Computed values

Q: What does DFT (r2SCAN) give for rhombohedral CoSbS2 (space group R-3m, rhombohedral)?
A: The L* value is 77, the redness (a*) is 0.00, the b* coordinate in CIELAB colour space is -6 and the chroma (C*_ab) is 6.

Q: What does DFT (r2SCAN) give for LaMg2 (space group P63/mmc)?
A: The L* value is 86, the redness (a*) is -1, the b* coordinate in CIELAB colour space is 6 and the chroma (C*_ab) is 6.

Q: What does DFT (r2SCAN) give for BaCu2Zn (space group Pmmn)?
A: The L* value is 84, the redness (a*) is -3, the b* coordinate in CIELAB colour space is 8 and the chroma (C*_ab) is 9.

Q: What does DFT (r2SCAN) give for tetragonal BaRhZn2In (space group P4/mmm, tetragonal)?
A: The L* value is 72, the redness (a*) is 0.00, the b* coordinate in CIELAB colour space is -9 and the chroma (C*_ab) is 9.

Task: estimate the DFT (r2SCAN) result for Sc3Rh3Ge2Si (space group P-62m).
Answer: L* value 72, redness (a*) 5, b* coordinate in CIELAB colour space -2 and chroma (C*_ab) 5

Task: estimate the r²SCAN+rVV10 result for trigonal TaSeS (space group P3m1, trigonal).
Answer: L* value 69, redness (a*) 4, b* coordinate in CIELAB colour space 24 and chroma (C*_ab) 25

Task: estimate the DFT (r2SCAN) result for tetragonal Zr3Rh2Cu (space group P4/mmm, tetragonal).
Answer: L* value 78, redness (a*) 5, b* coordinate in CIELAB colour space 25 and chroma (C*_ab) 26

Task: estimate the DFT (r2SCAN) result for orthorhombic CaCu2Si (space group Cmcm, orthorhombic).
Answer: L* value 69, redness (a*) 3, b* coordinate in CIELAB colour space -4 and chroma (C*_ab) 4

Task: estimate the DFT (r2SCAN) result for tetragonal La2Cu3ZnGe4 (space group P-4m2, tetragonal).
Answer: L* value 77, redness (a*) -1, b* coordinate in CIELAB colour space 0.00 and chroma (C*_ab) 1

Q: What does DFT (r2SCAN) give for tetragonal Ti4VBi2 (space group I4/mcm, tetragonal)?
A: The L* value is 78, the redness (a*) is 0.00, the b* coordinate in CIELAB colour space is 3 and the chroma (C*_ab) is 3.

Q: What does DFT (r2SCAN) give for cubic HfTiMnIr (space group F-43m, cubic)?
A: The L* value is 81, the redness (a*) is 0.00, the b* coordinate in CIELAB colour space is -4 and the chroma (C*_ab) is 4.

Task: estimate the DFT (r2SCAN) result for monoclinic Au3Sn2Si (space group C2/c, monoclinic).
Answer: L* value 83, redness (a*) -1, b* coordinate in CIELAB colour space 5 and chroma (C*_ab) 5

Q: What does DFT (r2SCAN) give for tetragonal ordered YPt2In0.5Al1.5 (space group P-4m2, tetragonal)?
A: The L* value is 80, the redness (a*) is -4, the b* coordinate in CIELAB colour space is 22 and the chroma (C*_ab) is 22.

Task: estimate the DFT (r2SCAN) result for rhombohedral YRh2Ga (space group R-3m, rhombohedral).
Answer: L* value 83, redness (a*) -3, b* coordinate in CIELAB colour space 4 and chroma (C*_ab) 5

Q: What does DFT (r2SCAN) give for monoclinic CrNiB (space group C2/m, monoclinic)?
A: The L* value is 81, the redness (a*) is 2, the b* coordinate in CIELAB colour space is 3 and the chroma (C*_ab) is 4.

Task: estimate the DFT (r2SCAN) result for MgHfPdZn (space group F-43m).
Answer: L* value 71, redness (a*) 4, b* coordinate in CIELAB colour space 3 and chroma (C*_ab) 5